With r2SCAN+U, we obtain for tetragonal TaMoO4 (I4_1md, no. 109) a net moment m per formula unit of 0.00 μB. With r2SCAN+U, we obtain for Ca4Mn3O7 (C2/m) a net moment m per formula unit of 0.00 μB. Calculations on hexagonal CsCl·3H2O (P-6, no. 174) with r2SCAN yield a net moment m per formula unit of 0.00 μB. With r2SCAN, we obtain for Ba2CuO2F (R-3m) a net moment m per formula unit of 0.00 μB. Calculations on tetragonal Bi31CoO32Se16 (P4mm, no. 99) with r2SCAN (remark: the magnetic order is undecided) yield a net moment m per formula unit of 3.25 μB. Calculations on hexagonal TiTa2S6 (P6_3/mcm, no. 193) with r2SCAN (remark: the magnetic order is undecided) yield a net moment m per formula unit of 0.00 μB. Calculations on orthorhombic LiYAl2 (Cmcm, no. 63) with PBE yield a net moment m per formula unit of 0.00 μB. With r2SCAN, we obtain for monoclinic Co3Sn5Sb (P2/m, no. 10) a net moment m per formula unit of 0.00 μB. With r2SCAN, we obtain for Au2InBi (Pm) a net moment m per formula unit of 0.00 μB. Calculations on monoclinic SOCl2 (sulfurous dichloride) (Cm, no. 8) with r2SCAN+D4 yield a net moment m per formula unit of 0.00 μB. Calculations on orthorhombic Ta6Mn4Au5 (Pnnm, no. 58) with PBE yield a net moment m per formula unit of 0.00 μB. With r2SCAN+rVV10, we obtain for trigonal Hg3Sb2O6 (P-31m, no. 162) a net moment m per formula unit of 0.00 μB.